Compound; Space group; System; Functional; Remark; Result
LuHfTaO6; P42nm; -; DFT (PBEsol); -; "lowest optical phonon frequency at Γ (imaginary shown as negative) 63.51 cm^-1; average electronic part of the relative permittivity 4.937; directionally averaged long-wavelength refractive index 2.222; birefringence n∥ − n⊥ relative to the optic axis 0.110"
Heusler ZrPd2Sn; -; -; PET-MAD-S 1.6 (machine-learned potential); -; lowest optical phonon frequency at Γ (imaginary shown as negative) 43.60 cm^-1
Pd3Sb2Sn3; R-3m; -; PET-OMAD-S (machine-learned potential); -; lowest optical phonon frequency at Γ (imaginary shown as negative) -81.39 cm^-1
CsZnTlF4; I4mm; +3% uniaxial strain along [001]; r2SCAN meta-GGA; -; "lowest optical phonon frequency at Γ (imaginary shown as negative) 34.43 cm^-1; average electronic part of the relative permittivity 2.741; directionally averaged long-wavelength refractive index 1.656; birefringence n∥ − n⊥ relative to the optic axis -0.048"
ZnTe; P6422; +2.4% biaxial strain in the (11-20) plane, other dimensions held; DFT-LDA; -; lowest optical phonon frequency at Γ (imaginary shown as negative) 49.13 cm^-1
InTe; Fm-3m; -3% uniaxial strain along [111], other dimensions held; HISS; -; lowest optical phonon frequency at Γ (imaginary shown as negative) 83.11 cm^-1
famatinite Cu3SbS4; I-42m; +1% uniaxial strain along [100]; DFT (PBEsol); -; lowest optical phonon frequency at Γ (imaginary shown as negative) 74.26 cm^-1
Pb2SnSiAs4; I-4; -; PET-OMAD-S (machine-learned potential); -; lowest optical phonon frequency at Γ (imaginary shown as negative) -34.46 cm^-1
NiAs-type SnCu; -; (10-10)-plane biaxial strain: +1.2%; r2SCAN meta-GGA; -; lowest optical phonon frequency at Γ (imaginary shown as negative) 105.9 cm^-1
ZnTeO4; P2/c; (010)-plane biaxial strain: +2.4%; HSE06 hybrid DFT; -; lowest optical phonon frequency at Γ (imaginary shown as negative) 100.8 cm^-1
Ga4As2BiP; I-4; -; GFN1-xTB (tight binding); -; lowest optical phonon frequency at Γ (imaginary shown as negative) 47.47 cm^-1
InGa3P2As2; P3m1; -; vdW-DF2; -; lowest optical phonon frequency at Γ (imaginary shown as negative) 43.51 cm^-1
WCu4; I4/m; -; MACE-MPA-0 (machine-learned potential); doubtful: it relaxed to a cell whose proportions differ from the given one's by over 8%; lowest optical phonon frequency at Γ (imaginary shown as negative) 124.5 cm^-1
SiP; R-3m; -; optPBE-vdW; -; lowest optical phonon frequency at Γ (imaginary shown as negative) 110.0 cm^-1
CsMgAs; P4/nmm; -; DFT (PBEsol); -; lowest optical phonon frequency at Γ (imaginary shown as negative) 57.36 cm^-1
Zr4TiNb3Ge4; I-42m; -; PET-MAD-S 1.6 (machine-learned potential); -; lowest optical phonon frequency at Γ (imaginary shown as negative) 82.20 cm^-1
BaCdOSe; P63mc; -; PET-OMAD-S+D3(BJ) (machine-learned potential); -; "lowest optical phonon frequency at Γ (imaginary shown as negative) 44.71 cm^-1; lattice thermal conductivity (κxx + κyy + κzz)/3 at 300 K 2.882 W m⁻¹ K⁻¹; κ_lat ⊥ c at 300 K 3.229 W m⁻¹ K⁻¹; lattice thermal conductivity κL along c at 300 K 2.188 W m⁻¹ K⁻¹; direction-averaged lattice contribution to the thermal conductivity at 300 K with every element isotopically pure 2.909 W m⁻¹ K⁻¹"
CuZr2Sb3; P-4m2; -; DFT (PBEsol); -; lowest optical phonon frequency at Γ (imaginary shown as negative) 69.15 cm^-1
NaCdPO4; I-4; -; r2SCAN meta-GGA; -; "lowest optical phonon frequency at Γ (imaginary shown as negative) 102.8 cm^-1; average electronic part of the relative permittivity 2.455; directionally averaged long-wavelength refractive index 1.567; birefringence n∥ − n⊥ relative to the optic axis 0.001"
PbTi2SnO6; R3m; -; r2SCAN meta-GGA; doubtful: the cells may differ in a second way, such as a distortion that only some of them made, so their differences needn't come from the stated change; lowest optical phonon frequency at Γ (imaginary shown as negative) 68.26 cm^-1
CdZn3Se2Te2; Cm; +3.6% biaxial strain in the (001) plane, other dimensions held; PET-MAD-S 1.6+D3(BJ) (machine-learned potential); -; lowest optical phonon frequency at Γ (imaginary shown as negative) 43.89 cm^-1
InGa3P3Sb; P3m1; at 3 GPa; SOGGA; -; lowest optical phonon frequency at Γ (imaginary shown as negative) 34.79 cm^-1
KAlSi; P-6m2; -; PET-MAD-S 1.6 (machine-learned potential); -; lowest optical phonon frequency at Γ (imaginary shown as negative) 116.5 cm^-1
VCo3Al2; P4/mmm; under uniaxial strain of +1.2% in the [001] direction; r2SCAN meta-GGA; doubtful: the cells may be in different spin or electronic states, so their differences needn't come from the stated change; lowest optical phonon frequency at Γ (imaginary shown as negative) 157.8 cm^-1
Ni2B; I4/mcm; pressure: 6 GPa; DFT-LDA; -; lowest optical phonon frequency at Γ (imaginary shown as negative) 162.9 cm^-1
ZnO; F-43m; -1.2% uniaxial strain along [001]; DFT-LDA; -; lowest optical phonon frequency at Γ (imaginary shown as negative) 402.4 cm^-1
Li3AgCl4; I-42m; -; DFT (PBEsol); -; "lowest optical phonon frequency at Γ (imaginary shown as negative) 52.83 cm^-1; average electronic part of the relative permittivity 2.883; directionally averaged long-wavelength refractive index 1.698; birefringence n∥ − n⊥ relative to the optic axis -0.005"
Nb2Mn3Al; P4/mmm; -; PET-OMat-S (machine-learned potential); -; lowest optical phonon frequency at Γ (imaginary shown as negative) 102.5 cm^-1
W3MoCo2; Fmm2; -; PET-OMat-S (machine-learned potential); -; lowest optical phonon frequency at Γ (imaginary shown as negative) 113.0 cm^-1
InAlTe2; Cm; -; rVV10; -; lowest optical phonon frequency at Γ (imaginary shown as negative) 24.96 cm^-1
RbCl2F; P4/mmm; under uniaxial strain of -0.5% in the [100] direction; DFT-LDA; -; lowest optical phonon frequency at Γ (imaginary shown as negative) 45.70 cm^-1
Cu3Ti; Fm-3m; -; DFT (PBEsol); -; lowest optical phonon frequency at Γ (imaginary shown as negative) 157.9 cm^-1